DFT results

Q: What does DFT-r2SCAN give for YHfPt (P4/nmm)?
A: The DOS at the Fermi level is 0.95 per eV per atom.

Q: What does DFT-r2SCAN give for YIn2 (P6/mmm)?
A: The average atomic basin volume of yttrium from Bader analysis is 18.6 Å3 and the average atomic basin volume of indium from Bader analysis is 28.4 Å3.

Q: What does DFT-r2SCAN give for LiNbOsSn (F-43m)?
A: The highest Gamma-point phonon wavenumber of the calculated cell is 411.6 cm^-1.

Q: What does DFT-r2SCAN give for dilute-limit Zn incorporation in Fe₇Al (I4/mmm) (remark: it replaces Al)?
A: The solution energy referenced to the solute chemical potential at saturation is 0.09 eV and the solute misfit volume is -0.3 Å³ per solute atom.

Task: estimate the WC result for CrRh (R3̄m) (remark: not the ground state; doubtful).
Answer: calculated band-gap energy 0.00 eV

Task: estimate the r²SCAN with HSE06 band edges result for Te on Sb's site in half-Heusler ScPtSb (F-43m) (in the growth that favours it most) (remark: further charges may be stable).
Answer: defect formation energy with EF halfway between the VBM and CBM 0.85 eV

Q: What does r²SCANh give for HfOS (P2₁3)?
A: The net spin moment is 0.00 μB/atom.

Task: estimate the r²SCAN+U+rVV10 result for NbVCl₆ (P3̄1m).
Answer: minimum Nb–Cl interatomic distance 2.42 Å and minimum V–Cl interatomic distance 2.47 Å

Task: estimate the DFT-r2SCAN result for SrCa₆Sn₃N₂ (Cmmm).
Answer: main component Vzz of the EFG tensor at Sr -9.40 ×10²¹ V/m², asymmetry parameter η of the Sr EFG tensor 0.04, unsigned quadrupole coupling constant (QCC) of Sr 69.3 MHz, max. NQR freq. (Sr) 11.6 MHz, main component Vzz of the EFG tensor at N -1.36 ×10²¹ V/m² and asymmetry parameter η of the N EFG tensor 0.91

Task: estimate the DFT-r2SCAN result for Nb3Co4Ga2 (P-3m1).
Answer: ε″ (interband, 3 eV) 28 and ε″ (interband, 5 eV) 11

Q: What does DFT-HSE06 give for Cs₂LiAcCl₆ (Fm3̄m)?
A: The calculated band-gap energy is 6.62 eV.

Q: What does r²SCAN+rVV10 with dielectric-dependent hybrid r²SCAN band edges give for I-42d ZnSnAs2(100) on I-42d ZnGeAs2(100), fit 3 (remark: not checked against measurements)?
A: The barrier height for holes going from ZnSnAs₂ to ZnGeAs₂ is 0.00 eV and the barrier height for electrons going from ZnGeAs₂ to ZnSnAs₂ is -0.35 eV.

Task: estimate the r²SCAN+rVV10 with HSE06 band edges result for a substitutional Si impurity at the Al site in Sr₂GaAlSe₅ (Cmc2₁).
Answer: number of singly occupied orbitals in the +1 charge state 0.00, number of singly occupied orbitals in the 0 charge state 1 and number of singly occupied orbitals in the -1 charge state 0.00

Task: estimate the DFT-r2SCAN result for Sc₃Cu₂Zn₄ (C2/m).
Answer: rigidity modulus 48.5 GPa, E-modulus 124 GPa, Poisson's ratio 0.28, crystal density 5.87 g/cm³, K 89.4 GPa and Ranganathan–Ostoja-Starzewski anisotropy index 0.42

Q: What does HSE06+SOC give for p-type conduction in Pt₃Bi₂Se₂ (I2₁3)?
A: The Seebeck coefficient S at T = 900 K and doping concentration 1e+18 cm⁻³ is -11 μV/K, the Seebeck coefficient S at T = 900 K and doping concentration 1e+19 cm⁻³ is -11 μV/K, the Seebeck coefficient S at T = 900 K and doping concentration 1e+20 cm⁻³ is -11 μV/K and the Seebeck coefficient S at T = 900 K and doping concentration 1e+21 cm⁻³ is -13 μV/K.

Q: What does DFT-r2SCAN give for W₂Re₂C (P3̄m1)?
A: The formation energy per atom is 0.12 eV/atom.